Calculations on Cu₂ZnSnSeS₃ (P1) with r²SCAN yield an average electronic contribution to the dielectric constant of 10.09.